{"compound": "C15 ScAl2", "space_group": "Fd-3m", "method": "r²SCAN", "density of states within about 0.2 eV of the Fermi level [states/eV per atom]": 0.578}
{"compound": "Mn-Nb-In compound Mn3NbIn8", "space_group": "P3m1", "system": "at 10 gigapascals", "method": "PBEsol+DMFT", "largest lasting moment of a d shell in the paramagnet [μB]": 3.683, "largest instantaneous moment of a d shell [μB]": 3.787}
{"compound": "Cs3Ca2Br4Cl3", "space_group": "Immm", "method": "r2SCAN+rVV10", "energy above hull [meV/atom]": 8, "cohesive energy [eV/atom]": 3.79, "density [g/cm³]": 3.48}
{"compound": "Mn-Al compound MnAl3", "space_group": "P4_2/mnm", "method": "r²SCAN", "formation energy [eV/atom]": -0.13, "measured": "MnAl3 (phase not stated): formation enthalpy -15.3 kcal/mol (298 K)"}
{"compound": "W-Rh-Zn compound W2Rh9Zn", "space_group": "P4/mmm", "method": "r²SCAN", "states at the Fermi level [per eV per atom]": 0.67}
{"compound": "chromium iridium carbide Cr2IrC", "space_group": "R3m", "method": "r²SCAN", "absorption of a small sphere in water (400 to 700 nm) [μm²/μm³]": 8.6, "absorption of a small sphere in water (700 to 1350 nm) [μm²/μm³]": 3.0}
{"compound": "α-VIr", "space_group": "Cmmm", "method": "r2SCAN-L", "formation energy [eV/atom]": -0.56}
{"compound": "La2Pd2Si", "space_group": "Immm", "method": "r²SCAN", "field gradient Vzz (La) [×10²¹ V/m²]": 8.16, "field gradient's asymmetry (La)": 0.37, "quadrupole coupling size (La) [MHz]": 40.7, "highest NQR line (La) [MHz]": 8.59, "field gradient Vzz (Pd) [×10²¹ V/m²]": 21.1, "field gradient's asymmetry (Pd)": 0.07}